First-principles data

crystal  space group  functional  result
Mg3N2  P63/mmc  r²SCAN  closest Mg–N contact distance 2.00 Å
WNi2Cu  P4/mmm  r²SCAN  closest Ni–Cu contact distance 2.48 Å; closest W–Ni contact distance 2.60 Å
SmFeSb3  Pbcm  r²SCAN  shortest Fe–Fe bond length 2.54 Å; closest Fe–Sb contact distance 2.61 Å; shortest Sb–Sb bond length 3.00 Å; closest Sm–Sb contact distance 3.20 Å
Ca2NiCu3Ga4  P-4m2  r²SCAN  closest Cu–Ga contact distance 2.39 Å; closest Ni–Ga contact distance 2.39 Å; closest Ca–Cu contact distance 3.13 Å
Ti2PtAl  F-43m  r²SCAN  closest Ti–Al contact distance 2.72 Å; closest Ti–Pt contact distance 2.72 Å; shortest Ti–Ti bond length 2.72 Å
ThAu2  P6/mmm  r²SCAN  shortest Au–Au bond length 2.76 Å; closest Th–Au contact distance 3.25 Å
SrPt2Be2  Fddd  r²SCAN  closest Pt–Be contact distance 2.26 Å; closest Sr–Be contact distance 3.18 Å
Sc3Pd2Al3  P-62m  r²SCAN  closest Sc–Pd contact distance 2.73 Å; closest Pd–Al contact distance 2.82 Å
La2CuZn4Ge3  P-4m2  r²SCAN  closest Cu–Zn contact distance 2.49 Å; closest Zn–Ge contact distance 2.49 Å; closest La–Ge contact distance 3.25 Å
SrCaPb2Br8  P2/m  r2SCAN+rVV10  closest Ca–Br contact distance 2.89 Å; closest Pb–Br contact distance 3.02 Å; closest Sr–Br contact distance 3.03 Å
SrCaMgAg  F-43m  r²SCAN  closest Ca–Mg contact distance 3.41 Å; closest Sr–Ag contact distance 3.41 Å; closest Sr–Mg contact distance 3.41 Å
C11H12Cl2N2OS  P-1  r2SCAN+rVV10  closest H–N contact distance 1.02 Å; closest C–H contact distance 1.08 Å; closest C–O contact distance 1.23 Å; closest C–N contact distance 1.34 Å; shortest C–C bond length 1.38 Å; closest C–S contact distance 1.67 Å
Li4Al3Ge3O12Br sodalite  -  r²SCAN  closest Al–O contact distance 1.75 Å; closest Ge–O contact distance 1.75 Å; closest Li–O contact distance 2.00 Å; closest Li–Br contact distance 2.68 Å
BaZnGa2  R-3m  r²SCAN  closest Zn–Ga contact distance 2.62 Å; closest Ba–Ga contact distance 3.42 Å
Rb6AuBr5  C2/m  r2SCAN+rVV10  closest Rb–Br contact distance 3.41 Å; closest Rb–Au contact distance 3.44 Å
Mg3PdIn3  P63/mmc  r²SCAN  closest Mg–Pd contact distance 2.80 Å; closest Pd–In contact distance 2.83 Å
KLiNpBr5  C2/c  r2SCAN+rVV10  closest Li–Br contact distance 2.49 Å; closest Np–Br contact distance 2.88 Å; closest K–Br contact distance 3.22 Å
Ba2InPuO6  I4/m  r2SCAN+U  closest Pu–O contact distance 2.13 Å; closest In–O contact distance 2.17 Å; closest Ba–O contact distance 2.82 Å
La3Fe  Pnma  r²SCAN  closest La–Fe contact distance 2.36 Å
Ca2OsO6  P42/mnm  r²SCAN  closest Os–O contact distance 1.84 Å; closest Ca–O contact distance 2.28 Å
rhombohedral CsPbF3  -  r²SCAN  closest Pb–F contact distance 2.32 Å; closest Cs–F contact distance 3.07 Å
C28H38Br2Cu2N2P2PtS2  P-1  r2SCAN+rVV10  closest Pt–C contact distance 1.99 Å; closest Cu–Br contact distance 2.40 Å
Ta5Nb5Ir2  C2/m  r²SCAN  closest Nb–Ir contact distance 2.78 Å; closest Ta–Ir contact distance 2.79 Å; shortest Nb–Nb bond length 2.80 Å; closest Ta–Nb contact distance 2.80 Å
PrBiCu2O2S2  P4mm  r²SCAN  closest Bi–O contact distance 2.27 Å; closest Cu–S contact distance 2.34 Å; closest Pr–O contact distance 2.39 Å